We ran r2SCAN+U on copper aluminate (space group I4̄2d, no. 122) and found that its magnetic moment per formula unit is 0.00 μB.

We ran WC on Cu₄CoSn₂S₇ (space group C2, no. 5) (remark: not the ground state) and found that its magnetic moment per formula unit is 3.00 μB.

When SnSbSe₂F (space group P2₁/m, no. 11) is calculated with HSE06+D3, the magnetic moment per formula unit is 0.00 μB.

We ran RPBE on PdNi (space group P6̄m2, no. 187) and found that its magnetic moment per formula unit is 1.12 μB.

We ran HSEsol on In₄Sb₃As (space group I4̄2m, no. 121) and found that its magnetic moment per formula unit is 0.00 μB.

We ran r²SCAN on Sr₂Pd₃ (space group Cmce, no. 64) and found that its magnetic moment per formula unit is 0.00 μB.

We ran r²SCAN on CoCrO(PO₄) (space group C2/c, no. 15) and found that its magnetic moment per formula unit is 0.00 μB.

When CuAuWTe₄ (space group P4̄2c, no. 112) is calculated with r²SCAN, the magnetic moment per formula unit is 0.00 μB.

We ran HSE on MnGeO3 (space group C2/c) and found that its magnetic moment per formula unit is 0.00 μB.

When Ba₃Hf₂O₇ (space group I4/mmm, no. 139) is calculated with r2SCAN+rVV10, the magnetic moment per formula unit is 0.00 μB.

When Na3Pd2AuSe4 (space group Cm) is calculated with r²SCAN, the magnetic moment per formula unit is 0.00 μB.

We ran r2SCAN+rVV10 on K₂CaSc₂S₅ (space group R3m, no. 160) and found that its magnetic moment per formula unit is 0.00 μB.

When Fe2CoPd (space group Cmcm) is calculated with LDA (remark: another spin order may be lower), the magnetic moment per formula unit is 7.26 μB.

When Pb₂MnTeO₆ (space group Fm3̄m, no. 225) is calculated with r2SCAN+U, the magnetic moment per formula unit is 0.00 μB.

We ran r²SCAN on Na4SrLa3Ta2V6O24 (space group P1) (remark: the magnetic order is undecided) and found that its magnetic moment per formula unit is 1.92 μB.

We ran GGA-PBE on RuCo (space group P-3m1) (remark: another spin order may be lower) and found that its magnetic moment per formula unit is 1.37 μB.

We ran r²SCAN on NaCdSbS₃ (space group C2/c, no. 15) and found that its magnetic moment per formula unit is 0.00 μB.

When WMo (space group Cmmm, no. 65) is calculated with GGA-PBEsol, the magnetic moment per formula unit is 0.00 μB.

We ran r2SCANh on potassium hexafluoroosmate(V) (space group R3̄, no. 148) (remark: other calculations of this phase find no net moment) and found that its magnetic moment per formula unit is 3.00 μB.

When VZnC (space group P1̄, no. 2) is calculated with r²SCAN, the magnetic moment per formula unit is 0.00 μB.

We ran r²SCAN on LuHfF₇ (space group P2₁, no. 4) and found that its magnetic moment per formula unit is 0.00 μB.

We ran r²SCAN on SrS2 (space group I4/mcm) and found that its magnetic moment per formula unit is 0.00 μB.

When orthorhombic YTiO₃ is calculated with r2SCAN+U, the magnetic moment per formula unit is 1.0 μB.

When NiFeOF₃ (space group Pmn2₁, no. 31) is calculated with r2SCAN+rVV10, the magnetic moment per formula unit is 0.00 μB.